Compound, Symmetry, Case, Functional, Result
Y4Ga5Ge2, "P2/m, No. 10", -, r²SCAN, optical reflectivity R at 450 nm 50 %; optical reflectivity R at 550 nm 48 %; optical reflectivity R at 633 nm 51 %; optical reflectivity R at 650 nm 51 %
Si, -, "migration of the B_Si–V_Si pair, charge state -1, unpaired electrons: 2", r²SCAN, 3D migration barrier 2.23 eV; maximum saddle-point energy of jumps in which the solute moves 2.23 eV
Ti4CN3, "Cmmm, No. 65", "ε_[010] = +0.8%, uniaxial", r²SCAN, volume per atom 9.7 A^3/atom
ordered Ba0.25Sr0.75S, "P4/mmm, No. 123", -, r²SCAN, harmonic mean of the directional hole effective masses 0.582 mₑ
NaRuCl6, "R-3m, No. 166", -, r²SCAN+rVV10 shifted to the HSE06 gap, static index of refraction (electronic only) 2.20; optical dielectric constant 4.85; 589 nm refractive index 2.88; static electronic birefringence 0.022; optical birefringence at 589 nm 0.129; photon energy hν at the 1 per micron onset of direct absorption 2.02 eV
Cs3RbCr2Br9, P-3m1, -, r²SCAN+U+rVV10 shifted to the HSE06 gap, static index of refraction (electronic only) 2.65; optical dielectric constant 7.01; 589 nm refractive index 1.88; static electronic birefringence 1.446; optical birefringence at 589 nm 0.698; photon energy hν at the 1 per micron onset of direct absorption 0.47 eV
CdS (11-20) (P6_3mc) on SrO2 (001) (I4/mmm), -, -, r²SCAN+rVV10 with HSE06 band edges, valence band step from SrO2 to CdS -0.00451 eV; conduction band step from SrO2 to CdS -2.52 eV
Sr2(AsO4)Br, "Pbcm, No. 57", -, r²SCAN shifted to the HSE06 gap, a-axis refractive index at 589 nm 1.81; index of refraction for b-polarized light (589 nm) 1.78; refractive index n in the crystallographic c direction at λ = 589 nm 1.79